Simulation summary

When monoclinic tantalum trisulfide is calculated with r2SCAN+rVV10, the modulus of elasticity in shear is 32.3 GPa, the modulus of elasticity is 79.0 GPa, the lateral contraction ratio ν is 0.22, the ρ is 6.14 g/cc, the bulk modulus under hydrostatic loading is 41.0 GPa and the elastic anisotropy index Aᵁ is 2.3. Experiment gives it a density of 6.2 g/cm³ (monoclinic, X-ray diffraction). Experiment gives TaS3 (orthorhombic, C2221) a Young's modulus of 350 GPa (298 K, along chain axis, vibrating reed).
We ran HSE06+SOC on tetragonal Cu2Bi2O2SeS (space group P4mm) and found that its thermoelectric power of the undoped crystal at 600 K is -362 μV K⁻¹ and its thermoelectric power of the undoped crystal at 900 K is -283 μV K⁻¹.
We ran r2SCAN with HSE06's shift on amorphous Ge25Ti12Al7Te56 oxide (remark: a learned potential made the glass) and found that its calculated optical band gap E_g from the Tauc plot is 3.80 eV and its real part of the refractive index at 633 nm is 2.049.
We ran r2SCAN with HSE06's shift on Sb29Ge21In10Se40 glass (remark: a learned potential made the glass) and found that its real part of the refractive index at 1550 nm is 4.458.
When cubic CuPd7 (space group Fm-3m) is calculated with GGA-PBEsol (remark: doubtful), the D(E) averaged from about 0.2 eV below to about 0.2 eV above E_F is 1.498 states/eV per atom.
When orthorhombic Al2GaAs3 (space group Cmc2_1) is calculated with PET-MAD-S 1.6 (machine-learned potential), the lowest ω_opt(Γ) (< 0 if imaginary) is 63.21 1/cm, the mean phonon thermal conductivity κ_ph at a temperature of 300 K is 34.63 W/m-K and the average lattice thermal conductivity of the isotopically pure crystal at 300 K is 35.06 W/m-K.
When orthorhombic SnIn4Ca (space group Cmcm) is calculated with r²SCAN, the spectral width of the hyperbolic regime is 0.00 eV and the mean imaginary dielectric constant ε₂ due to interband transitions at wavelengths of 800 to 2500 nm is 83.
We ran r²SCAN on Sr4Cu3Ag (space group Pmm2) and found that its ΔE_f is -0.09 eV atom⁻¹.
When cubic ordered Hg0.25Cd0.75F2 (space group Pm-3m) is calculated with r²SCAN, the effective mass of electrons is 0.41 m_e.
When monoclinic Pm3OSF5 (space group Pm) is calculated with r²SCAN, the Pm–O nearest-neighbor distance is 2.31 angstrom, the Pm–F nearest-neighbor distance is 2.34 angstrom and the Pm–S nearest-neighbor distance is 2.93 angstrom.
We ran r2SCAN+rVV10 with HSE06 band edges on oxygen-site sulfur (S_O) in rhombohedral tin sesquioxide (space group R-3) (defect formation energy minimized over growth conditions) and found that its defect formation enthalpy with the Fermi energy at midgap is 0.57 eV.
We ran r²SCAN on cubic Pt6PdLi (space group Fm-3m) and found that its D(E_F) is 1.05 per eV per atom.
We ran PET-OMat-S (machine-learned potential) on tetragonal Ru2BaSb2 (space group I4/mmm) and found that its lowest ω_opt(Γ) (< 0 if imaginary) is 76.85 1/cm.
We ran r²SCAN on hexagonal Co6TiSi6 (space group P6/mmm) and found that its interband ε_2 at 3 eV is 17 and its interband ε_2 at 5 eV is 11.
We ran r²SCAN on InNbO4 (space group P2/c) and found that its specific heat c_v at 298 K is 0.418 J/(g K).
We ran r2SCAN+SOC on electrons in TlSb4F13 (space group I-4) and found that its (PF/τ)_max (300 K) is 6.3 ×10¹⁰ W/(m K² s), its (PF/τ)_max (600 K) is 14 ×10¹⁰ W/(m K² s) and its (PF/τ)_max (900 K) is 18 ×10¹⁰ W/(m K² s).